DFT results

| Crystal | Symmetry | Theory | Result |
|---|---|---|---|
| rhombohedral CrZr3S8 | R-3m | r2SCAN+rVV10 | mean Bader basin volume (Cr) 9.7 Å³; mean Bader basin volume (Zr) 12.2 Å³; mean Bader basin volume (S) 27.2 Å³ |
| CsTl2MoCl8 | P2/m | r2SCAN+U+rVV10 | mean Bader basin volume (Cs) 36.0 Å³; mean Bader basin volume (Tl) 25.6 Å³; mean Bader basin volume (Mo) 13.3 Å³; mean Bader basin volume (Cl) 29.8 Å³ |
| CaLaMg | I4mm | r²SCAN | mean Bader basin volume (Ca) 20.5 Å³; mean Bader basin volume (La) 43.7 Å³; mean Bader basin volume (Mg) 40.0 Å³ |
| monoclinic CsRb2CeCl6 | P2_1/c | r2SCAN+U | mean Bader basin volume (Cs) 39.1 Å³; mean Bader basin volume (Rb) 29.7 Å³; mean Bader basin volume (Ce) 20.1 Å³; mean Bader basin volume (Cl) 38.5 Å³ |
| TiNb3Mn8 | Cm | r²SCAN | mean Bader basin volume (Ti) 11.2 Å³; mean Bader basin volume (Nb) 16.5 Å³; mean Bader basin volume (Mn) 14.2 Å³ |
| Cu5Au6Al | P2/m | r²SCAN | mean Bader basin volume (Cu) 11.1 Å³; mean Bader basin volume (Au) 19.2 Å³; mean Bader basin volume (Al) 6.1 Å³ |
| monoclinic Sc4NSe2S | P2/m | r²SCAN | mean Bader basin volume (Sc) 10.7 Å³; mean Bader basin volume (N) 16.8 Å³; mean Bader basin volume (Se) 27.6 Å³; mean Bader basin volume (S) 23.7 Å³ |
| monoclinic InGeTe3 | P2_1/m | r2SCAN+rVV10 | mean Bader basin volume (In) 23.9 Å³; mean Bader basin volume (Ge) 18.6 Å³; mean Bader basin volume (Te) 37.3 Å³ |